CdI2-type SiS2 in P-3m1 was studied in LDA, where its volume of the conventional unit cell (3 atoms) equals 52.35 Å³ and its volume per atom equals 17.45 Å³.

Within PBEsol+D3(BJ), tetragonal LuAlHF<sub>5</sub> in I4mm is found to have a volume of the conventional unit cell (Z = 2) of 238.1 Å³.